formula, space group, case, functional, "mean width of the phonons, as a share of their frequency, in r2SCAN with dispersion forces at 300 K [%]"
CdAg2GeSe4, Pc, temperature: 300, Boltzmann equation in r2SCAN+rVV10, 11.5
ordered Cd0.5Zn0.5SnSb2, I-4, -, Boltzmann equation in r2SCAN+rVV10, 1.2